Calculated properties

Crystal  Symmetry  Case  Functional  Remark  Surface IP [eV]  measured
(0001)-oriented SrRu2O6 surface  No. 162  -  r²SCAN  -  3.5  -
SnS (tin monosulfide)  No. 36  (010) facet  r²SCAN+rVV10  -  4.8  SnS (Pnma): surface ionisation energy = 4.71 eV (single crystal, 300 K, XPS)
(001)-oriented MnSbSe2Br surface  No. 62  thickness t = 12.7 Å  LDA  not the ground state  4.7  -
Tl4V2O7  P-3m1  (10-10) surface, ending in 2 Tl over O, from the bulk band edges  r²SCAN  -  5.7  -
(010)-oriented Mg2GaSbN4 surface  No. 31  Mg2N2 termination above GaSbN2, from the bulk band edges  r²SCAN  -  5.0  -
Sm2Ta2O7Cl2  C2/m  (001) surface, ending in O over SmO2, from the bulk band edges  r²SCAN  4f levels left out  7.0  -
Ba4MgSi2N6  Fddd  (001) surface, ending in Ba over Ba and 2 N, from the bulk band edges  HSE06  The ionisation energy lies outside the usual range, so it may be wrong  1.5  -
(10-11)-oriented LiSrP surface  No. 194  a half layer of Sr termination above Li, from the bulk band edges  HSE06  -  2.6  -
CdZnS2  I-42d  (001) surface, ending in Zn (out of CdZn) over 2 S, from the bulk band edges  r²SCAN  -  6.0  -
Bi2Ti2O7 (bismuth pyrotitanate)  No. 12  (010) facet, Bi termination above 2 O, from the bulk band edges  HSE06  -  6.2  -
MgCuAs  P4/nmm  (001) surface, ending in Mg over As, from the bulk band edges  HSE06  -  3.3  -
(010)-oriented CuInTeS surface  No. 9  -  r²SCAN  -  5.0  -